DFT results

Crystal, Space group, Functional, Result
Pr2MgCu6, "C2/m, monoclinic", r2SCAN, unit cell volume (Z = 2) 307.8 Å³
Li3V4B10F2, "R-3m, rhombohedral", PBEsol, volume of the unit cell (hexagonal axes) 461.7 Å³; number of formula units Z 3; volume per atom 8.100 Å³
Li3Cr3SiO8, "R-3m, rhombohedral", r2SCAN+U, cell volume (hexagonal axes) 408.6 Å³; number of atoms in the cell 45
Rb2Mg3F8, "C2/m, monoclinic", r2SCAN, unit cell volume (Z = 2) 407.9 Å³
Li2TaNbO6, R3, PBE, "conventional cell volume (hexagonal axes, 30 atoms) 325.5 Å³"
VMoN2, "R-3m, rhombohedral", PBEsol, "unit cell volume (hexagonal axes, 12 atoms) 110.2 Å³; volume per atom 9.182 Å³"
CrWSb2, "P-3m1, trigonal", PBE, conventional cell volume (4 atoms) 83.86 Å³; volume per atom 20.97 Å³
TiAsO4, "Cm, monoclinic", r2SCAN+U, unit-cell volume (24 atoms) 313.4 Å³